First-principles data

Compound; Symmetry; System; Method; Result; observed
orthorhombic AgCsO2; Cmcm; -; r2SCAN+rVV10; "ω_max(Γ) without LO-TO splitting 594 cm-1; position of the strongest Raman peak 540 cm-1; scattering efficiency S of the strongest band at Raman shifts above 50 cm⁻¹ 1206.7 10⁻⁹ per cm and steradian; combined scattering efficiency of all Raman peaks above 50 cm⁻¹ (longitudinal optical phonons omitted) 2056.4 10⁻⁹ per cm and steradian; area fraction of the strongest peak in the Raman spectrum 59 %"; -
orthorhombic Be3NbZr3Si3; Amm2; -; DFT (r2SCAN); "ω_max(Γ) without LO-TO splitting 700 cm-1; min. optical phonon freq. 116 cm-1; root mean square phonon frequency ω_rms 371 cm-1"; -
trigonal ScCaNaBr6; P312; -; r2SCAN+rVV10; "ω_max(Γ) without LO-TO splitting 258 cm-1; position of the strongest Raman peak between 120 and 400 cm⁻¹ 162 cm-1; dS/dΩ of the strongest Raman line within 120–400 cm⁻¹ 150.5 10⁻⁹ per cm and steradian; total Raman dS/dΩ (non-LO modes, 120–400 cm⁻¹) 275.4 10⁻⁹ per cm and steradian; integrated intensity of the strongest Raman peak between 120 and 400 cm⁻¹ relative to the total above 50 cm⁻¹ (LO modes excluded) 41 %"; -
trigonal SrBAsO5; P3_121; -; DFT (r2SCAN); ω_max(Γ) without LO-TO splitting 1159 cm-1; -
triclinic WLi2O4; P-1; -; DFT (r2SCAN); "ω_max(Γ) without LO-TO splitting 856 cm-1; dS/dΩ of the strongest Raman line within 700–1400 cm⁻¹ 409.5 10⁻⁹ per cm and steradian; total Raman dS/dΩ (non-LO modes, 700–1400 cm⁻¹) 882.2 10⁻⁹ per cm and steradian; integrated intensity of the strongest Raman peak between 700 and 1400 cm⁻¹ relative to the whole spectrum 28 %"; -
tetragonal CsN3; I4/mcm; -; DFT (r2SCAN); "ω_max(Γ) without LO-TO splitting 2090 cm-1; position of the strongest Raman peak between 120 and 400 cm⁻¹ 145 cm-1; dS/dΩ of the strongest Raman line within 120–400 cm⁻¹ 587.4 10⁻⁹ per cm and steradian; total Raman dS/dΩ (non-LO modes, 120–400 cm⁻¹) 587.4 10⁻⁹ per cm and steradian; integrated intensity of the strongest Raman peak between 120 and 400 cm⁻¹ relative to the whole spectrum 44 %"; highest zone-centre phonon = 2022 cm⁻¹ (azide antisymmetric stretch (nu3), infrared active)
tetragonal CsRbN6; P4/mcc; -; DFT (r2SCAN); "ω_max(Γ) without LO-TO splitting 2102 cm-1; dS/dΩ of the strongest Raman line within 120–400 cm⁻¹ 493.7 10⁻⁹ per cm and steradian; total Raman dS/dΩ (non-LO modes, 120–400 cm⁻¹) 937.0 10⁻⁹ per cm and steradian; integrated intensity of the strongest Raman peak between 120 and 400 cm⁻¹ relative to the whole spectrum 42 %"; -
orthorhombic NbSrO3F; Cmc2_1; window: 120 400; DFT (PBEsol); ω_max(Γ) without LO-TO splitting 870 cm-1; -
PbFCl-type BaHBr; -; -; r2SCAN+rVV10; "ω_max(Γ) without LO-TO splitting 873 cm-1; frequency of the most intense IR-active mode 730 cm-1; fraction of the total IR intensity in the strongest line 68 %; band strength A of the most intense infrared absorption 2383 km/mol per formula unit; volume-normalised total infrared band strength 46.81 km/mol per Å³"; -
orthorhombic AlLi2; Cmcm; -; DFT (r2SCAN); "ω_max(Γ) without LO-TO splitting 404 cm-1; min. optical phonon freq. 112 cm-1; root mean square phonon frequency ω_rms 281 cm-1"; -
orthorhombic GeBrF; P2_12_12_1; -; r2SCAN+rVV10; "ω_max(Γ) without LO-TO splitting 439 cm-1; position of the strongest Raman peak between 120 and 400 cm⁻¹ 199 cm-1; dS/dΩ of the strongest Raman line within 120–400 cm⁻¹ 1088.7 10⁻⁹ per cm and steradian; total Raman dS/dΩ (non-LO modes, 120–400 cm⁻¹) 1600.1 10⁻⁹ per cm and steradian; integrated intensity of the strongest Raman peak between 120 and 400 cm⁻¹ relative to the whole spectrum 38 %"; -
orthorhombic IrLaH2; Cmcm; -; DFT (r2SCAN); "ω_max(Γ) without LO-TO splitting 1771 cm-1; min. optical phonon freq. 78 cm-1; in-phase vibration frequency of H and its periodic replicas 1218 cm-1"; -
hexagonal CdTi3B4; P-6m2; -; DFT (r2SCAN); "ω_max(Γ) without LO-TO splitting 907 cm-1; min. optical phonon freq. 82 cm-1; root mean square phonon frequency ω_rms 495 cm-1"; -
cubic Cs2Rb2N9Br; Pn-3; -; DFT (r2SCAN); "ω_max(Γ) without LO-TO splitting 2121 cm-1; position of the strongest Raman peak between 120 and 400 cm⁻¹ 128 cm-1; dS/dΩ of the strongest Raman line within 120–400 cm⁻¹ 295.0 10⁻⁹ per cm and steradian; total Raman dS/dΩ (non-LO modes, 120–400 cm⁻¹) 549.0 10⁻⁹ per cm and steradian; integrated intensity of the strongest Raman peak between 120 and 400 cm⁻¹ relative to the whole spectrum 23 %"; -
rhombohedral ZrSe2; R-3m; -; r2SCAN+D4; "ω_max(Γ) without LO-TO splitting 250 cm-1; position of the strongest Raman peak 194 cm-1; scattering efficiency S of the strongest band at Raman shifts above 50 cm⁻¹ 7157.4 10⁻⁹ per cm and steradian; combined scattering efficiency of all Raman peaks above 50 cm⁻¹ (longitudinal optical phonons omitted) 9242.3 10⁻⁹ per cm and steradian; Raman peak area ratio A_strongest/A_total for non-LO modes above 50 cm⁻¹ 77 %"; -
dolomite-type CaSnB2O6; -; -; DFT (r2SCAN); "ω_max(Γ) without LO-TO splitting 1241 cm-1; position of the strongest Raman peak between 120 and 400 cm⁻¹ 385 cm-1; dS/dΩ of the strongest Raman line within 120–400 cm⁻¹ 18.0 10⁻⁹ per cm and steradian; total Raman dS/dΩ (non-LO modes, 120–400 cm⁻¹) 30.2 10⁻⁹ per cm and steradian; integrated intensity of the strongest Raman peak between 120 and 400 cm⁻¹ relative to the whole spectrum 11 %"; -